First-principles data

Calculations on Li5Ca9(BO3)7F2 [P1, triclinic] with r²SCAN shifted to the HSE06 gap yield a refractive index at 589 nm (nearly perpendicular to the bc plane) of 1.61, a refractive index at 589 nm (at 17° from b) of 1.66 and a refractive index at 589 nm (at 47° from c) of 1.66.
Calculations on CaBi2O3(TeO3) [R3] with r²SCAN shifted to the HSE06 gap with spin–orbit coupling yield a refractive index at 589 nm (across c) of 2.50 and a refractive index at 589 nm (along c) of 2.32.
With r²SCAN+rVV10 shifted to the HSE06 gap, we obtain for RbYCuBr6 [P1, triclinic] a refractive index at 589 nm (at 29° from c) of 1.89, a refractive index at 589 nm (at 53° from b) of 2.03 and a refractive index at 589 nm (at 23° from a) of 2.18.
Calculations on Cs2VI4Br2 [P-1, triclinic] with r²SCAN+U+rVV10 shifted to the HSE06 gap yield a refractive index at 589 nm (at 31° from a) of 1.79, a refractive index at 589 nm (at 40° from b) of 1.98 and a refractive index at 589 nm (at 38° from c) of 2.06.
Calculations on Hg3HfTe2F6 [P-3m1, trigonal] with r²SCAN+rVV10 shifted to the HSE06 gap yield a refractive index at 589 nm (across c) of 2.51 and a refractive index at 589 nm (along c) of 2.37.
Calculations on Ba6Sb2AsN [P2_1/c, monoclinic] with r²SCAN+rVV10 shifted to the HSE06 gap yield a refractive index at 589 nm (along a) of 3.45, a refractive index at 589 nm (perpendicular to the ab plane) of 3.51 and a refractive index at 589 nm (along b) of 3.75.
With r²SCAN shifted to the HSE06 gap, we obtain for Mg3HgO4 [Pmn21] a refractive index at 589 nm (along a) of 1.99, a refractive index at 589 nm (along b) of 1.96 and a refractive index at 589 nm (along c) of 2.02.
Calculations on NH4CdCl3-type RbPbI3 with r²SCAN shifted to the HSE06 gap with spin–orbit coupling yield a refractive index at 589 nm (along a) of 2.47, a refractive index at 589 nm (along b) of 2.60 and a refractive index at 589 nm (along c) of 2.49.